First-principles data

Within hybrid DFT (HSE06), Sc₆AsS₅ (#12) is found to have a computed energy gap of 0.00 eV.
Within r²SCAN with spin–orbit coupling, Zr₃Pd₄Bi₂Sb₂ (#121) (remark: The undoped crystal's own electrons and holes change the coefficient by 10 μV/K or more up to 10¹⁸ per cm³ at 600 K and up to 10¹⁹ at 900 K, and the second set's often at heavier doping and lower temperature too. Those values, of which some even have their sign reversed, hang on the gap, and on giving electrons and holes the same relaxation time. HSE06 gives these bands a gap of 0.78 eV) is found to have an intrinsic carrier concentration at 600 K of 2.1e+17 per cm³ and an intrinsic carrier concentration at 900 K of 4.1e+18 per cm³.
Within RPA+ on r²SCAN's orbitals, As migration by the interstitial mechanism in CdTe (zinc-blende, charge -1) (remark: this method missed its lab check) is found to have a barrier to long-range migration in 3D of 0.55 eV.
Within r²SCAN+rVV10, HgThSe₄ (#12) is found to have an enthalpy of formation of -1.07 eV atom⁻¹.
Within DFT (r2SCAN), MgZrTi₃S₈ (#166) is found to have an enthalpy of formation of -1.63 eV atom⁻¹.
C₉H₁₀AgClN₆O₄ (#2) was studied in r²SCAN+rVV10, where its DOS effective mass md* of the conduction band equals 6.7 m_0, its conduction-band effective DOS at room temperature equals 4.3e+20 per cm³, its energy separation between the two lowest conduction bands equals 0.09 eV, its density of states effective mass of holes equals 17 m_0, its valence band effective density of states Nv at room temperature equals 1.8e+21 per cm³ and its E(VB) − E(VB−1) equals 0.59 eV.
ScIn2AlN4 (Amm2) (at 5 GPa) was studied in DFT (r2SCAN), where its longest Al–neighbour distance in the first coordination sphere equals 1.963 angstrom and its (V − V0)/V0 equals -3.001 %.
Within DFT (r2SCAN), RhPt₂Zn₈ (#71) is found to have a computed energy gap of 0.00 eV.